First-principles data

r2SCAN meta-GGA predicts that PbEuLi2 in Fm-3m, cubic has an energy above the hull (EAH) of 0.0 meV/atom, an atomization energy per atom of 2.54 eV/atom, a DOS at the Fermi level of 0.13 per eV per atom, a band value of the electronic specific heat coefficient of 1.20 mJ/(mol K²), a mass per unit volume of 6.87 g cm⁻³ and a heat of formation with spin-orbit effects included of -0.512 eV/atom.
self-consistent phonons (a learned potential corrected by r²SCAN, on DFT's structure as the potential relaxed it when warm) predicts that β-Mn-type Al2Mo3C (temperature: 300) has a vibrational entropy at 300 K from SCPH with an r2SCAN-corrected machine-learning potential of 148.8 J/(mol K) and an anharmonicity measure σ^A at 300 K without zero-point motion (SCPH, r2SCAN-corrected potential) of 0.25.
r²SCAN+rVV10 predicts that BiSbTe3 in P21/m, monoclinic has a phonon entropy Sph(50 K) of 58.5 J/(mol K), a phonon entropy Sph(100 K) of 125.0 J/(mol K), a phonon entropy Sph(200 K) of 205.5 J/(mol K), a phonon entropy Sph(298 K) of 254.0 J/(mol K), a phonon entropy Sph(600 K) of 340.5 J/(mol K) and a phonon entropy Sph(1000 K) of 404.5 J/(mol K).
PBEsol+DMFT gives NiY6Ge2 in P-62m, hexagonal an electronic heat capacity coefficient of 27.729 mJ/(mol K²).
r2SCAN meta-GGA gives cubic perovskite MoBaO3 in Pm-3m, cubic an energy above the hull (EAH) of 0.0 meV/atom, an atomization energy per atom of 5.88 eV/atom, a DOS at the Fermi level of 0.31 per eV per atom, a band value of the electronic specific heat coefficient of 3.65 mJ/(mol K²) and a mass per unit volume of 7.01 g cm⁻³. Measurements on it find a density of 7.079 g/cm³ (perovskite type, X-ray cell volume).
r2SCAN meta-GGA predicts that ScZrVNi3 in R3m has an energy above the hull (EAH) of 80 meV/atom, an atomization energy per atom of 5.05 eV/atom, a DOS at the Fermi level of 0.81 per eV per atom, a band value of the electronic specific heat coefficient of 11.46 mJ/(mol K²) and a mass per unit volume of 7.00 g cm⁻³.
r2SCAN meta-GGA gives Pt4La3P4 in Immm, orthorhombic an energy above the hull (EAH) of 95 meV/atom, an atomization energy per atom of 5.68 eV/atom, a DOS at the Fermi level of 0.33 per eV per atom, a band value of the electronic specific heat coefficient of 8.5 mJ/(mol K²), a mass per unit volume of 10.15 g cm⁻³ and a heat of formation with spin-orbit effects included of -1.294 eV/atom.
r²SCAN+rVV10 gives La5S8 in I-4, tetragonal an energy above the hull (EAH) of 117 meV/atom, an atomization energy per atom of 5.86 eV/atom, a DOS at the Fermi level of 0.57 per eV per atom, a band value of the electronic specific heat coefficient of 17.6 mJ/(mol K²) and a mass per unit volume of 4.76 g cm⁻³.
r2SCAN meta-GGA predicts that Na2MgCl4 in Pbam has a phonon entropy Sph(50 K) of 22.4 J/(mol K), a phonon entropy Sph(100 K) of 78.4 J/(mol K), a phonon entropy Sph(200 K) of 172.2 J/(mol K), a phonon entropy Sph(298 K) of 235.9 J/(mol K), a phonon entropy Sph(600 K) of 354.2 J/(mol K) and a phonon entropy Sph(1000 K) of 443.1 J/(mol K).
r2SCAN meta-GGA gives Zn3MoN4 in Pmn21 a phonon entropy Sph(50 K) of 9.6 J/(mol K), a phonon entropy Sph(100 K) of 41.6 J/(mol K), a phonon entropy Sph(200 K) of 105.6 J/(mol K), a phonon entropy Sph(298 K) of 160.0 J/(mol K), a phonon entropy Sph(600 K) of 277.6 J/(mol K) and a phonon entropy Sph(1000 K) of 374.4 J/(mol K).
PBEsol+DMFT at 600 K with a fixed double counting gives FeTaP in Pnma, orthorhombic a proportion of states on the magnetic ions at the poorer edge of the DMFT band gap, defined as 0 if the gap is absent or set by a broad band of 0.00 % and an electronic heat capacity coefficient by DMFT of 2.1 mJ/(mol K²).
r2SCAN meta-GGA predicts that Cu3Sn:Pt,Al (6 Pt_Cu per 30 Cu sites, 3 Al_Sn per 10 Sn sites) has a ΔV/V on formation from the elements of -7.85 %, a formation energy (E_form) of -0.214 eV/atom and a signed distance to the convex hull of competing phases (negative if stable) of 0.075 eV/atom.
r2SCAN meta-GGA predicts that chalcopyrite zinc germanium phosphide (ZnGeP2) has a phonon entropy Sph(50 K) of 8.4 J/(mol K), a phonon entropy Sph(100 K) of 30.0 J/(mol K), a phonon entropy Sph(200 K) of 72.0 J/(mol K), a phonon entropy Sph(298 K) of 104.4 J/(mol K), a phonon entropy Sph(600 K) of 169.2 J/(mol K) and a phonon entropy Sph(1000 K) of 219.2 J/(mol K). As measured, it has a standard entropy of 121.4 J/(mol K).
r2SCAN meta-GGA gives Pt2Pd3Ca in P6/mmm, hexagonal an energy above the hull (EAH) of 100 meV/atom, an atomization energy per atom of 4.72 eV/atom, a DOS at the Fermi level of 0.78 per eV per atom, a band value of the electronic specific heat coefficient of 10.98 mJ/(mol K²), a mass per unit volume of 11.53 g cm⁻³ and a heat of formation with spin-orbit effects included of -0.411 eV/atom.
r²SCAN+rVV10 predicts that Nb3Cs2O5Cl7 in C2/c, monoclinic has a constant-volume heat capacity at 50 K of 124 J/(mol K), a constant-volume heat capacity at 100 K of 228 J/(mol K), a constant-volume heat capacity at 200 K of 328 J/(mol K), a constant-volume heat capacity at 298 K of 367 J/(mol K), a constant-volume heat capacity at 600 K of 406 J/(mol K) and a constant-volume heat capacity at 1000 K of 416 J/(mol K).
PBEsol+DMFT gives ZnCo2Ti3 in P4/mmm, tetragonal an electronic heat capacity coefficient of 21.420 mJ/(mol K²).